First-principles data

Within r2SCAN + SOC, p-type conduction in Ca3 Si4 Sr5 (Pm) (remark: The undoped crystal's own electrons and holes change the coefficient by 10 μV/K or more up to 10¹⁸ per cm³ at 600 K and up to 10¹⁹ at 900 K, and the second set's often at heavier doping and lower temperature too. Those values, of which some even have their sign reversed, hang on the gap, and on giving electrons and holes the same relaxation time. r2SCAN usually makes a gap too narrow. HSE06 gives these bands a gap of 0.84 eV) is found to have a Seebeck coefficient at 300 K (doping 1e+18 per cm³) of 595 μV/K, a Seebeck coefficient at 300 K (doping 1e+19 per cm³) of 397 μV/K, a Seebeck coefficient at 300 K (doping 1e+20 per cm³) of 204 μV/K and a Seebeck coefficient at 300 K (doping 1e+21 per cm³) of 47 μV/K.

Conduction electrons in Ba2 Ge1 Se2 Te2 (P2_1/m) was studied in r2SCAN + SOC (remark: The undoped crystal's own electrons and holes change the coefficient by 10 μV/K or more up to 10¹⁸ per cm³ at 900 K, and the second set's often at heavier doping and lower temperature too. Those values hang on the gap, and on giving electrons and holes the same relaxation time. r2SCAN usually makes a gap too narrow. HSE06 gives these bands a gap of 1.42 eV), where its Seebeck coefficient at 300 K (doping 1e+18 per cm³) equals -532 μV/K, its Seebeck coefficient at 300 K (doping 1e+19 per cm³) equals -334 μV/K, its Seebeck coefficient at 300 K (doping 1e+20 per cm³) equals -140 μV/K and its Seebeck coefficient at 300 K (doping 1e+21 per cm³) equals -26 μV/K.

Holes in AgBi2Se3Cl (P21/m) was studied in HSE06 + SOC, where its Seebeck coefficient at 300 K (doping 1e+18 per cm³) equals 629 μV/K, its Seebeck coefficient at 300 K (doping 1e+19 per cm³) equals 432 μV/K, its Seebeck coefficient at 300 K (doping 1e+20 per cm³) equals 242 μV/K and its Seebeck coefficient at 300 K (doping 1e+21 per cm³) equals 74 μV/K.

Within HSE06 + SOC, conduction electrons in quartz-type gallium(III) arsenate is found to have a Seebeck coefficient at 300 K (doping 1e+18 per cm³) of -384 μV/K, a Seebeck coefficient at 300 K (doping 1e+19 per cm³) of -195 μV/K and a Seebeck coefficient at 300 K (doping 1e+20 per cm³) of -59 μV/K.

Within HSE06 + SOC, conduction electrons in Bi1 Cu1 O1 Se2 Sr1 (P2_1/m) is found to have a Seebeck coefficient at 300 K (doping 1e+18 per cm³) of -547 μV/K, a Seebeck coefficient at 300 K (doping 1e+19 per cm³) of -348 μV/K, a Seebeck coefficient at 300 K (doping 1e+20 per cm³) of -154 μV/K and a Seebeck coefficient at 300 K (doping 1e+21 per cm³) of -11 μV/K.

Within HSE06 + SOC, conduction electrons in aluminium monoxycarbide (Al2CO) (R-3m) is found to have a Seebeck coefficient at 300 K (doping 1e+18 per cm³) of -347 μV/K, a Seebeck coefficient at 300 K (doping 1e+19 per cm³) of -163 μV/K and a Seebeck coefficient at 300 K (doping 1e+20 per cm³) of -45 μV/K.

Within r2SCAN + SOC, conduction electrons in PbC12N4H10Cl2 (P-1) is found to have a Seebeck coefficient at 300 K (doping 1e+18 per cm³) of -638 μV/K, a Seebeck coefficient at 300 K (doping 1e+19 per cm³) of -440 μV/K, a Seebeck coefficient at 300 K (doping 1e+20 per cm³) of -244 μV/K and a Seebeck coefficient at 300 K (doping 1e+21 per cm³) of -65 μV/K.

Conduction electrons in N4 Ta2 Zn1 (Fd-3m) was studied in HSE06 + SOC, where its Seebeck coefficient at 300 K (doping 1e+18 per cm³) equals -379 μV/K, its Seebeck coefficient at 300 K (doping 1e+19 per cm³) equals -191 μV/K and its Seebeck coefficient at 300 K (doping 1e+20 per cm³) equals -60 μV/K.